DFT results

[PET-OMat-S (machine-learned potential)] TaVCo10Cu4 [Cmmm]: unit-cell volume = 368.4 Å³, number of formula units Z = 2, volume per atom = 11.51 Å³
[r2SCAN meta-GGA] hexagonal ScMgB [P63/mmc]: cell volume V = 200.9 Å³, number of formula units Z = 4, volume per atom = 16.74 Å³
[r2SCAN meta-GGA] orthorhombic Mo3Ir5 [Amm2]: unit cell volume = 232.8 Å³, number of atoms in the cell = 16
[vdW-DF2] rhombohedral lanthanum trialuminide (LaAl3) [R-3m]: unit cell volume (hexagonal axes, Z = 9) = 806.7 Å³
[vdW-DF3-opt1] cubic Ni2GeS4 [Fd-3m]: unit cell volume = 927.7 Å³, number of atoms in the cell = 56
[DFT-LDA] hexagonal barium disilicide (BaSi2) [P6/mmm]: conventional cell volume = 71.43 Å³, number of atoms in the cell = 3
[r2SCAN meta-GGA] orthorhombic SrCaTi2O6 [Imm2]: unit-cell volume (20 atoms) = 231.6 Å³
[rigid-ion Morse (force field)] orthorhombic GeSiO4 [Pmn21]: volume of the conventional unit cell = 106.4 Å³, number of formula units Z = 2
[r²SCAN+rVV10] cubic perovskite strontium titanate: unit cell volume = 59.18 Å³, number of atoms in the cell = 5
[DFT-LDA] TiZnGa2 [C2/m]: volume of the conventional unit cell (Z = 2) = 113.0 Å³
[PET-OMat-S (machine-learned potential)] Au [Im-3m]: cell volume = 36.01 Å³, number of atoms in the cell = 2, volume per atom = 18.00 Å³
[r²SCAN+rVV10] monoclinic Ti2WSe6 [C2/m]: volume of the unit cell (Z = 2) = 394.8 Å³